Simulation summary

Within Meep, on r2SCAN with the gap of HSE06, orthorhombic Bi4O8TeW (Pnc2, no. 30) is found to have a wire-grid PER at 248 nm of 45.5 dB and a WGP transmittance at 248 nm of 41 %.